r2SCAN run on AlSbO4 (Pbcn) finished: fraction of the positive contribution to thermal expansion canceled by modes with negative Grüneisen parameters at 300 K (r2SCAN) = 0.00 %, direction-averaged CLTE at 300 K (full QHA with r2SCAN) = 4.7 10⁻⁶/K
r2SCAN run on PtRh₅Hf₂B (P4/mmm) finished: fraction of the positive contribution to thermal expansion canceled by modes with negative Grüneisen parameters at 300 K (r2SCAN) = 0.00 %, direction-averaged CLTE at 300 K (full QHA with r2SCAN) = 8.0 10⁻⁶/K, absolute deviation from 8 × 10⁻⁶/K of the average CLTE between 300 and 1000 K, calculated with r²SCAN = 0.2 10⁻⁶/K
r2SCAN run on Co₄YLu (Immm) finished: fraction of the positive contribution to thermal expansion canceled by modes with negative Grüneisen parameters at 300 K (r2SCAN) = 1 %, direction-averaged CLTE at 300 K (full QHA with r2SCAN) = 9.4 10⁻⁶/K
r2SCAN run on Fe5Co2 (R-3m) finished: fraction of the positive contribution to thermal expansion canceled by modes with negative Grüneisen parameters at 300 K (r2SCAN) = 0.00 %, direction-averaged CLTE at 300 K (full QHA with r2SCAN) = 9.5 10⁻⁶/K, mean linear CTE mismatch with 21 × 10⁻⁶/K at 300 K (r2SCAN) = 11.8 10⁻⁶/K
r2SCAN run on full-Heusler TiFe₂Si finished: fraction of the positive contribution to thermal expansion canceled by modes with negative Grüneisen parameters at 300 K (r2SCAN) = 0.00 %, direction-averaged CLTE at 300 K (full QHA with r2SCAN) = 6.7 10⁻⁶/K